DFT results

At the r²SCAN+rVV10 level, C19H15BBrNO2 (space group P-1) shows a unit cell volume of 792.5 Å³ and a number of formula units Z of 2.
At the r²SCAN-L level, TiZr<sub>2</sub>Si<sub>2</sub> (space group P4/mbm) shows a unit cell volume of 176.4 Å³, a number of formula units Z of 2 and a volume per atom of 17.64 Å³.
According to DFT (PBE), CrF<sub>2</sub> (space group P4/nbm) has a unit cell volume of 236.5 Å³ and a number of formula units Z of 4.
According to r2SCAN meta-GGA, W<sub>5</sub>Ge<sub>3</sub> (space group I4/mcm) has a unit cell volume of 483.5 Å³ and a number of atoms in the cell of 32.
According to r²SCAN+rVV10, InTeS (space group P2<sub>1</sub>/c) has a unit cell volume of 771.6 Å³ and a number of formula units Z of 8.
According to r²SCAN+rVV10, ZnSb<sub>2</sub>O<sub>4</sub> (space group C2/m) has a unit cell volume (Z = 2) of 222.0 Å³.
According to r²SCAN+U, VReCl6 (space group P-31m) has a unit cell volume of 220.4 Å³ and a number of atoms in the cell of 8.
At the r2SCAN meta-GGA level, PdIn<sub>6</sub>Sn<sub>2</sub> (space group Amm2) shows a unit cell volume of 448.4 Å³ and a number of formula units Z of 2.
According to r2SCAN meta-GGA, Li<sub>2</sub>GeO<sub>3</sub> (space group C2/m) has a unit cell volume of 200.9 Å³ and a number of formula units Z of 4.
According to r2SCAN meta-GGA, Ge5C3 (space group P-4m2) has a unit cell volume (Z = 1) of 120.0 Å³ and a volume per atom of 15.00 Å³.
According to r2SCAN meta-GGA, LuY<sub>5</sub>Bi<sub>6</sub> (space group C2/m) has a unit cell volume of 751.0 Å³ and a number of atoms in the cell of 24.
According to r2SCAN meta-GGA, Pd<sub>5</sub>RhTe<sub>4</sub> (space group P1) has a unit cell volume of 426.2 Å³ and a number of atoms in the cell of 20.